We ran DFT-r2SCAN on In2Ga2Sn (P4/mbm) and found that its nearest-neighbour Ga–Ga distance is 2.59 angstrom, its minimum indium–gallium bond distance d_min is 2.95 angstrom and its minimum gallium–tin bond distance d_min is 2.96 angstrom.

We ran DFT-r2SCAN on LaY2Au2Zn2Si4 (Immm) and found that its minimum zinc–silicon bond distance d_min is 2.31 angstrom, its minimum gold–silicon bond distance d_min is 2.53 angstrom, its minimum lanthanum–zinc bond distance d_min is 3.17 angstrom and its minimum yttrium–silicon bond distance d_min is 3.17 angstrom.

We ran DFT-r2SCAN on AgIrBr2F4 (P-1) and found that its minimum iridium–fluorine bond distance d_min is 1.92 angstrom, its minimum iridium–bromine bond distance d_min is 2.44 angstrom and its minimum silver–fluorine bond distance d_min is 2.50 angstrom.

When La4Au (I4/mmm) is calculated with DFT-r2SCAN, the minimum lanthanum–gold bond distance d_min is 3.26 angstrom and the nearest-neighbour La–La distance is 3.65 angstrom.

When In12GaBi3 (P4/mmm) is calculated with DFT-r2SCAN, the minimum indium–gallium bond distance d_min is 3.19 angstrom, the nearest-neighbour In–In distance is 3.19 angstrom and the minimum indium–bismuth bond distance d_min is 3.30 angstrom.

When PaTe2Cl2 (C2/m) is calculated with r2SCAN+rVV10, the minimum protactinium–chlorine bond distance d_min is 2.73 angstrom and the nearest-neighbour Te–Te distance is 2.88 angstrom.

When La3GaAl3 (C2/m) is calculated with DFT-r2SCAN, the nearest-neighbour Al–Al distance is 2.64 angstrom, the minimum gallium–aluminum bond distance d_min is 2.64 angstrom and the minimum lanthanum–aluminum bond distance d_min is 3.23 angstrom.

We ran DFT-r2SCAN on Zr3Ni7P4 (C2/m) and found that its minimum nickel–phosphorus bond distance d_min is 2.25 angstrom and its minimum zirconium–phosphorus bond distance d_min is 2.70 angstrom.

When YPdPtAg (Pmmm) is calculated with DFT-r2SCAN, the minimum palladium–silver bond distance d_min is 2.88 angstrom and the minimum yttrium–platinum bond distance d_min is 2.88 angstrom.

When SrCuHgF6 (C2) is calculated with DFT-r2SCAN, the minimum copper–fluorine bond distance d_min is 1.90 angstrom, the minimum mercury–fluorine bond distance d_min is 2.19 angstrom and the minimum strontium–fluorine bond distance d_min is 2.44 angstrom.

When La2CoCu3As4 (P-4m2) is calculated with DFT-r2SCAN, the minimum copper–arsenic bond distance d_min is 2.41 angstrom, the minimum cobalt–arsenic bond distance d_min is 2.49 angstrom and the minimum lanthanum–cobalt bond distance d_min is 3.22 angstrom.

We ran DFT-r2SCAN on Na2Mg3H8 (C2/m) and found that its minimum magnesium–hydrogen bond distance d_min is 1.93 angstrom and its minimum sodium–hydrogen bond distance d_min is 2.24 angstrom.

When La2Ir4Sn3Sb (P-4m2) is calculated with DFT-r2SCAN, the minimum iridium–tin bond distance d_min is 2.61 angstrom, the minimum iridium–antimony bond distance d_min is 2.64 angstrom and the minimum lanthanum–tin bond distance d_min is 3.45 angstrom.

We ran DFT-r2SCAN on Rb2PdF6 (P63mc) and found that its minimum palladium–fluorine bond distance d_min is 1.92 angstrom and its minimum rubidium–fluorine bond distance d_min is 2.95 angstrom.

When WPd12Zn3 (P4/mmm) is calculated with DFT-r2SCAN, the minimum palladium–zinc bond distance d_min is 2.70 angstrom, the nearest-neighbour Pd–Pd distance is 2.71 angstrom and the minimum tungsten–palladium bond distance d_min is 2.71 angstrom.

When Ca3Ir (Pnma) is calculated with DFT-r2SCAN, the minimum calcium–iridium bond distance d_min is 2.82 angstrom.